Computed values

Crystal, Space group, Case, Method, Remark, Result
V2ZnS4, #46, -, r2SCAN, -, distance to the convex hull 19 meV atom⁻¹; atomisation energy per atom 4.38 eV/atom; density ρ 3.91 g/cm^3
Sn3RhLa3Ge2, #189, -, r2SCAN, -, Drude plasma energy ħΩ_p 2.91 eV; rms electron group velocity at EF 3.21 ×10⁵ m/s; λ × ρ0 22.2 ×10⁻¹⁶ Ω m²; minimum plasma frequency 2.06 eV; Drude plasma energy (maximum over directions) 3.26 eV; figure of merit ρλ along the optimal transport axis 19.4 ×10⁻¹⁶ Ω m²
PbGe3, #166, in the unit cell of SnGe3, HSEsol, -, density of states within about 0.2 eV of the Fermi energy 0.051 states/eV per atom
CaNdAlO4, Cmmm, (010) surface, the study of adsorption in HSE06+D4 (starting from r2SCAN's structures), -, adsorption energy E_ads of OH calculated using HSE06 with the D4 dispersion correction 1.40 eV
Cu2Ni7, #162, -, LDA, -, density of states within about 0.2 eV of the Fermi energy 1.566 states/eV per atom; spin polarisation near the Fermi level -70.06 %; maximum atom-resolved spin moment 0.503 Bohr magnetons
defect chalcopyrite cadmium aluminum selenide, #82, -, r2SCAN+rVV10, -, distance between the nearest aluminum and selenium atoms 2.40 Å; distance between the nearest cadmium and selenium atoms 2.65 Å
Mg16ZnAl12, I-43m, -, r2SCAN, -, C_abs/V of a small sphere in water (400–700 nm) 5.1 μm²/μm³; C_abs/V of a small sphere in water (700–1350 nm) 1.5 μm²/μm³
Hf2Zr3Se4Te6, Cm, -1.5% uniaxial strain along [100], r2SCAN+D3(BJ), -, density of states within about 0.4 eV of the Fermi energy 0.205 states/eV per atom; total energy per atom referenced to zero strain 1.031 meV atom⁻¹; axial stress under uniaxial loading (tensile positive) -0.754 GPa
CuIr3Ti4, #69, -, r2SCAN, -, CIELAB lightness 75; redness (a*) 4; b* 3; C* 5
Rh2AgSi, P4/mmm, -, r2SCAN, -, distance between the nearest rhodium and silicon atoms 2.45 Å; NN Ag–Ag separation 2.87 Å
C24H32CuN4O6, #2, -, r2SCAN+rVV10, -, Weiss temperature θW -0.26 K
ZnMgSeS, #156, -, r2SCAN, -, average partial charge on magnesium by Bader partitioning 1.65 e; average partial charge on zinc by Bader partitioning 0.96 e; average partial charge on selenium by Bader partitioning -1.45 e; average partial charge on sulfur by Bader partitioning -1.16 e
CuInHfS4, Imma, Cu on In's site, r2SCAN with HSE06 band edges, -, charge-state transition level (2−/−) referenced to the VBM 1.05 eV; charge-state transition level (2−/−) under the CBM 0.25 eV
K2MgSnS4, I-4, -, r2SCAN+rVV10, -, Vzz at the S nucleus 13.3 ×10²¹ V/m²; ηQ(S) 0.06; magnitude of the S quadrupole coupling constant 22.3 MHz; frequency of the uppermost S NQR line 11.2 MHz
Ni2Tl2KF7, #139, -, r2SCAN+U shifted to the HSE06 gap, -, lowest photon energy with direct absorption coefficient α_dir ≥ 1 μm⁻¹ 4.89 eV; calculated offset of the absorption onset above the band gap 0.00 eV; lowest photon energy with direct absorption coefficient α_dir ≥ 10 μm⁻¹ 5.00 eV; α at 589 nm (direct transitions only) 0.00 per μm; theoretical maximum power conversion efficiency of a 0.5 μm thick solar cell from direct absorption 0.0 %
AuCu6Pd, #187, -, r2SCAN, -, CIELAB lightness 84; redness (a*) 0.00; b* 6; C* 6
YSc3Al8, P3m1, -, r2SCAN, -, per-atom electron population of the occupied Y(4d) states 2.3; Y 4d-band center vs. EF (occupied states) -1.95 eV; per-atom electron population of the occupied Sc(3d) states 1.9; Sc 3d-band center vs. EF (occupied states) -1.39 eV; per-atom electron population of the occupied Al(3p) states 2.3; Al 3p-band center vs. EF (occupied states) -3.32 eV
SrLaGa2, P21/m, "(010) surface, 8.7 Å film", HSE06, -, density of states within about 0.2 eV of the Fermi energy 0.646 states/eV per atom
GaAs/In0.3125Ga0.6875As0.8125P0.1875 on GaAs(001), -, -, HSE06 + spin-orbit coupling, -, CBO (In0.3125Ga0.6875As0.8125P0.1875 relative to GaAs) -0.175 eV; VBO (GaAs relative to In0.3125Ga0.6875As0.8125P0.1875) -0.038 eV; calculated Eg(GaAs) 1.304 eV; calculated Eg(In0.3125Ga0.6875As0.8125P0.1875) 1.092 eV
FePdAu, Cmcm, -, r2SCAN, -, magnetic moment at the Fe site 3.32 Bohr magnetons; magnetic moment at the Pd site 0.24 Bohr magnetons; magnetic moment at the Au site 0.04 Bohr magnetons
Ca3NiGe3, C2/m, -, r2SCAN, -, bare conduction-electron plasma energy Ep 2.92 eV; smallest principal Drude plasma energy ħω_p 2.08 eV; energy of the lowest plasmon mode 14.09 eV; percentage of solar radiation absorbed by an opaque slab 55 %; visible light transmittance of a 10 nm film 31 %; width of the hyperbolic region 0.02 eV
Sr4ZnIn, P4/mmm, -2.4% uniaxial strain along [001], r2SCAN+SOC, -, density of states within about 0.2 eV of the Fermi energy 0.737 states/eV per atom; total energy per atom referenced to zero strain 1.711 meV atom⁻¹; axial stress under uniaxial loading (tensile positive) -0.648 GPa
Er3NiGaS7, P63, -, r2SCAN, -, effective mass of electrons in the (001) plane 6.8 m₀; c-axis electron effective mass 5.3 m₀
ReCrSrO6, #149, -, r2SCAN, -, bulk modulus 103 GPa
Ti4Sm2BaO12, #6, -, RPBE, "of the electrons alone, at long wavelengths", index of refraction (n) 2.37; optical anisotropy Δn 0.105
L12 Rh3Ta, -, -, r2SCAN, -, αV/3 at 300 K 7.5 ×10⁻⁶ K⁻¹; average linear CTE (300–1000 K) 7.9 ×10⁻⁶ K⁻¹; direction-averaged linear thermal expansivity at 300 K from a full quasi-harmonic calculation 7.8 ×10⁻⁶ K⁻¹; electronic thermal expansion coefficient αel 0.1 ×10⁻⁶ K⁻¹; mean Gruneisen coefficient γ(300 K) 2.30; rate of pressure rise with temperature at constant volume at 300 K 6.3 MPa/K
InRbS2, #140, -, r2SCAN and r2SCAN+rVV10, -, max. polar LO freq. 326 1/cm
Y3Ir2PtIn3, P-62m, -, r2SCAN, -, imaginary dielectric function ε2 (interband only) at 0.5 eV 53; imaginary dielectric function ε2 (interband only) at 0.75 eV 48; imaginary dielectric function ε2 (interband only) at 1 eV 34; imaginary dielectric function ε2 (interband only) at 1.25 eV 29; imaginary dielectric function ε2 (interband only) at 1.5 eV 22; imaginary dielectric function ε2 (interband only) at 2 eV 11
Pd2Si3, #194, -, PBEsol+DMFT, -, largest screened d-shell local moment in the paramagnetic phase 0.019 Bohr magnetons; max. d-shell μ_inst 0.783 Bohr magnetons; QP mass enhancement 1.008
Ir3Ni3Cd2, Pmmm, -, PBEsol, -, bulk modulus 220 GPa
Al2In4N3P3, #21, -, PBEsol, -, enthalpy of formation -0.21 eV/atom
NpCrSe4, #10, -, r2SCAN+rVV10, -, mean atomic volume 25.0 Å3/atom